First-principles data

ThSn2N (P4/nmm) / r2SCAN+rVV10, harmonic / upper edge divided by lower edge of the lowest-frequency gap in the r2SCAN phonon spectrum (set to 1 without a gap): 1.65 / E_ZPE (r2SCAN): 34.3 meV per atom / r²SCAN-calculated S_vib at 298 K: 148.4 J/(mol K)
HoNiGa (Pnma) / r2SCAN meta-GGA / energy above the ground-state hull: 0.0 meV per atom / density of states at the Fermi energy: 0.56 per eV per atom / unrenormalized Sommerfeld coefficient γ_0: 3.96 mJ/(mol K²) / D_calc: 9.34 g/cm3
Pd3Sn with Sb substituted for 1 of the 5 Sn atoms / r2SCAN meta-GGA / relative volume change upon formation from the pure elements: -12.22 % / formation energy: -0.5149 eV/atom / ΔE vs. competing phases: 0.0047 eV/atom
AgIrSbO6 (P-31c) / r2SCAN meta-GGA / energy above the ground-state hull: 74 meV per atom / cohesive energy E_c: 4.17 eV atom⁻¹ / density of states at the Fermi energy: 0.22 per eV per atom / unrenormalized Sommerfeld coefficient γ_0: 4.68 mJ/(mol K²) / D_calc: 7.54 g/cm3 / SOC-corrected formation energy: -0.893 eV atom⁻¹
Sr6YRh(BO3)6 (R-3) / r2SCAN meta-GGA / S_vib(50 K): 38 J/(mol K) / S_vib(100 K): 157 J/(mol K) / S_vib(200 K): 394 J/(mol K) / S_vib(298 K): 589 J/(mol K) / S_vib(600 K): 1024 J/(mol K) / S_vib(1000 K): 1392 J/(mol K)
Pt12CoNi2 (I4/m) / PBEsol+DMFT / electronic specific heat coefficient: 93.66 mJ/(mol K²)
Ni2CuAl4 (C2/m) / PBEsol+DMFT / electronic specific heat coefficient: 6.006 mJ/(mol K²)
CaMgPd5P2 (P4/mmm) / r2SCAN meta-GGA / energy above the ground-state hull: 0.0 meV per atom / cohesive energy E_c: 4.30 eV atom⁻¹ / density of states at the Fermi energy: 0.23 per eV per atom / unrenormalized Sommerfeld coefficient γ_0: 4.95 mJ/(mol K²) / D_calc: 7.71 g/cm3
ScZr2AlC (P4/mmm) / r2SCAN meta-GGA / energy above the ground-state hull: 41 meV per atom / cohesive energy E_c: 5.97 eV atom⁻¹ / density of states at the Fermi energy: 0.43 per eV per atom / unrenormalized Sommerfeld coefficient γ_0: 5.00 mJ/(mol K²) / D_calc: 4.84 g/cm3
Pt2Cu3Zn6 (P1) / r2SCAN meta-GGA / energy above the ground-state hull: 58 meV per atom / cohesive energy E_c: 3.17 eV atom⁻¹ / density of states at the Fermi energy: 0.25 per eV per atom / unrenormalized Sommerfeld coefficient γ_0: 6.4 mJ/(mol K²) / D_calc: 11.01 g/cm3 / SOC-corrected formation energy: -0.261 eV atom⁻¹
Ir3Co4 (Immm), at 3 GPa / PBEsol+DMFT / electronic specific heat coefficient: 52.031 mJ/(mol K²)
AgNiF2 (R-3m) / r2SCAN+U+rVV10 / energy above the ground-state hull: 293 meV per atom / density of states at the Fermi energy: 0.07 per eV per atom / unrenormalized Sommerfeld coefficient γ_0: 0.68 mJ/(mol K²) / D_calc: 5.65 g/cm3
YTe2Se (Cmcm) / r2SCAN+rVV10 / energy above the ground-state hull: 28 meV per atom / cohesive energy E_c: 4.26 eV atom⁻¹ / density of states at the Fermi energy: 0.15 per eV per atom / unrenormalized Sommerfeld coefficient γ_0: 1.44 mJ/(mol K²) / D_calc: 6.31 g/cm3 / SOC-corrected formation energy: -1.240 eV atom⁻¹
W3MoTe2Se4S2 (P3m1) / r2SCAN+rVV10 / energy above the ground-state hull: 80 meV per atom / cohesive energy E_c: 4.96 eV atom⁻¹ / density of states at the Fermi energy: 0.06 per eV per atom / unrenormalized Sommerfeld coefficient γ_0: 1.8 mJ/(mol K²) / D_calc: 8.41 g/cm3 / SOC-corrected formation energy: -0.513 eV atom⁻¹
Ga2SbP (P-4m2) / r2SCAN+rVV10 / heat capacity at constant volume (50 K): 27.2 J/(mol K) / heat capacity at constant volume (100 K): 56.4 J/(mol K) / heat capacity at constant volume (200 K): 83.2 J/(mol K) / heat capacity at constant volume (298 K): 91.6 J/(mol K) / heat capacity at constant volume (600 K): 97.6 J/(mol K) / heat capacity at constant volume (1000 K): 98.8 J/(mol K)
Y8As4P3S (R-3m) / r2SCAN meta-GGA / energy above the ground-state hull: 4 meV per atom / cohesive energy E_c: 5.52 eV atom⁻¹ / density of states at the Fermi energy: 0.14 per eV per atom / unrenormalized Sommerfeld coefficient γ_0: 5.1 mJ/(mol K²) / D_calc: 5.00 g/cm3